orthorhombic Hf3NbCN2 in #44 by PET-OMAD-S (machine-learned potential) -> conventional cell volume (Z = 2) 180.7 Å³, volume per atom 12.91 Å³
trigonal RbAgHfF6 in #149 by DFT (LDA) -> unit cell volume 159.8 Å³, number of atoms in the cell 9
tetragonal Be2SnPbAs4 in #82 by PET-MAD-S 1.6 (machine-learned potential) -> volume of the unit cell 365.4 Å³, number of formula units Z 2
monoclinic Ta4Ni5Ir3 in #12 by DFT (LDA) -> conventional cell volume 322.4 Å³, number of atoms in the cell 24, volume per atom 13.43 Å³
cubic Rb2PbCl6 in #225 by r²SCAN+rVV10 -> volume of the conventional unit cell 1040 Å³, number of atoms in the cell 36
tetragonal ZrNbP in #139 by DFT (r2SCAN) -> unit-cell volume 207.6 Å³, number of atoms in the cell 12
Cu3As2 in R-3m by r²SCAN+rVV10 -> volume of the unit cell (hexagonal axes, 15 atoms) 240.6 Å³
orthorhombic Sc2RuPd in #51 by DFT (r2SCAN) -> conventional cell volume 135.7 Å³, number of atoms in the cell 8
tetragonal Ti2SnSiO8 in #119 by PBE+U -> volume of the unit cell 273.1 Å³, number of formula units Z 2, volume per atom 11.38 Å³
Pb3MgO4 in P4/mmm by r²SCAN+rVV10 -> conventional cell volume 134.8 Å³, number of formula units Z 1
orthorhombic TaVO4 in #65 by DFT-PBEsol -> cell volume V 130.5 Å³, number of atoms in the cell 12
Si7Se4S10 in Ibam by r²SCAN+rVV10 -> volume of the conventional unit cell (84 atoms) 2129 Å³, volume per atom 25.34 Å³
MgCr2O4 in Cmcm by r²SCAN+U -> unit cell volume (28 atoms) 262.4 Å³
trigonal Sc4In2O9 in #165 by DFT (r2SCAN) -> unit cell volume 361.5 Å³, number of atoms in the cell 30, volume per atom 12.05 Å³
tetragonal La3RuZn2 in #123 by vdW-DF-cx -> unit cell volume 145.3 Å³, number of formula units Z 1
calcite-type AlBO3 by PET-OMat-S (machine-learned potential) -> cell volume (hexagonal axes) 244.2 Å³, number of formula units Z 6, volume per atom 8.141 Å³
ZnRe2O8 in P-3m1 by r²SCAN+rVV10 -> cell volume 169.7 Å³, number of atoms in the cell 11, volume per atom 15.43 Å³
orthorhombic NaSbO2(OH)2 in #18 by r²SCAN+rVV10 -> volume of the unit cell (16 atoms) 157.3 Å³, volume per atom 9.830 Å³
HfZrSe4 in C2/m by PBE+D3(BJ) -> unit cell volume 291.8 Å³, number of formula units Z 2
hexagonal IrGa2Al6 in #189 by MACE-MPA-0 (machine-learned potential) -> conventional cell volume 149.2 Å³, number of formula units Z 1
Ti4NbGa3 in I4/mmm by DFT (r2SCAN) -> unit-cell volume 255.4 Å³, number of formula units Z 2
tetragonal NaCaFe4P4 in #123 by r²SCAN+rVV10 -> unit cell volume (10 atoms) 143.5 Å³, volume per atom 14.35 Å³
cubic TaRuSb in #216 by DFT (r2SCAN) -> cell volume 233.0 Å³, number of formula units Z 4
Hf5CP3N in Cm by DFT-PBE -> volume of the unit cell (20 atoms) 317.1 Å³
rhombohedral Li5HgTl in #160 by DFT (r2SCAN) -> cell volume V (hexagonal axes, Z = 3) 375.1 Å³
hexagonal BN in #190 by r²SCAN+rVV10 -> unit cell volume 254.5 Å³, number of atoms in the cell 28
hexagonal Cu5Co3 in #187 by EAM (force field) -> unit cell volume (8 atoms) 102.3 Å³
Na4In4AsP3 in P1 by hybrid DFT (HSE06) -> cell volume 308.4 Å³, number of formula units Z 1
hexagonal Cd2TaAlB8 in #191 by MS0 -> cell volume V (Z = 1) 124.7 Å³
rhombohedral In2SeS in #160 by PBE+D3(BJ) -> unit-cell volume (hexagonal axes, 12 atoms) 333.1 Å³
tetragonal CsTa4Ni20Cu4Te4 in #123 by r²SCAN+rVV10 -> unit cell volume (Z = 1) 519.4 Å³
cubic Pt7Al in #225 by DFT (r2SCAN) -> cell volume V (Z = 4) 481.9 Å³